- CaGeO3 perovskite in Pnma, No. 62, ε_biax = -2.25% in the (100) plane: DFT (PBEsol) calculated band-gap energy 2.61 eV
- monoclinic AgBi3Se5 in C2/m, No. 12: r2SCAN+rVV10 calculated band-gap energy 0.48 eV
- rhombohedral K2RbScI6 in R3, No. 146, at the lattice parameters of K2RbYI6: optPBE-vdW calculated band-gap energy 2.64 eV
- monoclinic ordered MgSnP1.5As0.5 in C2, No. 5, ε_biax = +2.25% in the (001) plane: HSE06 hybrid DFT calculated band-gap energy 1.66 eV